Simulation summary

Formula  Space group  Functional  Result
GaAl₂P₃  P3m1  GFN1-xTB (tight binding)  cell volume (Z = 1) 130.6 Å³
In₃AlN₂Sb₂  Cmm2  PBE  cell volume (16 atoms) 365.5 Å³
Cs₂AgAs  Cmcm  MS-PBEl  cell volume (16 atoms) 628.8 Å³; volume per atom 39.30 Å³
AlTaO₄  C2/m  HSEsol  cell volume (24 atoms) 276.7 Å³
Mg2AsI  P-3m1  r2SCAN+rVV10  cell volume (Z = 2) 209.0 Å³
Eu₂GeAs₂  Cmc2₁  MACE-MPA-0 (machine-learned potential)  cell volume (Z = 4) 517.4 Å³
BaMgAg2In  I-4m2  PET-MAD-S 1.6 (machine-learned potential)  cell volume 263.8 Å³; number of formula units Z 2; volume per atom 26.38 Å³
Mn₃Fe₄  I4/mmm  r²SCAN  cell volume (Z = 2) 176.8 Å³
SrPt₃Ga₄  P4/mmm  r²SCAN  cell volume 152.9 Å³; number of atoms in the cell 8
La₃In₂Ga  P3̄m1  PBEsol  cell volume (6 atoms) 169.4 Å³
LiVIr2  Fm-3m  r2SCAN+rVV10  cell volume 201.8 Å³; number of atoms in the cell 16
AlNO₄  I4̄  PBEsol  cell volume (Z = 2) 131.0 Å³; volume per atom 10.91 Å³
Pb₂BiNbO₆  Pmm2  SevenNet-0 (machine-learned potential)  cell volume 176.8 Å³; number of atoms in the cell 10
Y5ZrN6  C2/m  r²SCAN  cell volume 338.4 Å³; number of formula units Z 2; volume per atom 14.10 Å³
SrGeCl₆  Fm3̄m  r²SCAN  cell volume (32 atoms) 1109 Å³; volume per atom 34.66 Å³
Hg8Mo3O13  P2/c  r2SCAN+rVV10  cell volume 797.8 Å³; number of atoms in the cell 48
InAlS₃  Cc  r²SCAN  cell volume 487.6 Å³; number of formula units Z 4
RbAgCrTe₃  P2₁/m  r2SCAN+rVV10  cell volume (Z = 2) 357.7 Å³; volume per atom 29.81 Å³
TlBiTe  Pnma  PBEsol  cell volume (Z = 4) 405.9 Å³
Pb₃MgSe₂Te₂  R3m  r²SCAN  cell volume (hexagonal axes) 718.3 Å³; number of formula units Z 3
Y₂GeSi  Pmc2₁  r²SCAN  cell volume 177.5 Å³; number of atoms in the cell 8
In2HfCl2Br4  C2/m  rev-vdW-DF2  cell volume 546.3 Å³; number of formula units Z 2
Sc₃Te₂S₂  C2/m  PET-OMat-S (machine-learned potential)  cell volume 333.9 Å³; number of formula units Z 2; volume per atom 23.85 Å³
Ga₃AlNSb₃  Pm  HSE06  cell volume (Z = 1) 185.7 Å³
Sc₃S  Cmcm  r²SCAN  cell volume 320.0 Å³; number of formula units Z 4
minium (Pb₃O₄)  -  r²SCAN  cell volume (Z = 4) 525.6 Å³
Al₄Ga₃Sb₅As₂  R3m  PBEsol  cell volume (hexagonal axes) 1150 Å³; number of atoms in the cell 42
C₆H₁₆Cu₂F₄N₂O₆P₂  P2₁/c  r2SCAN+rVV10  cell volume (Z = 2) 690.8 Å³; volume per atom 9.090 Å³
C10H10CuN2S8  P-1  optB88-vdW  cell volume 800.9 Å³; number of atoms in the cell 62
Sr₂ZnI₆  P1̄  r²SCAN  cell volume 1630 Å³; number of atoms in the cell 36
Ag₂HgZn₂  R3̄m  r2SCAN+rVV10  cell volume (hexagonal axes, 15 atoms) 252.0 Å³
Ag₃BiSe₄  P2₁/c  r2SCANh  cell volume (Z = 4) 792.0 Å³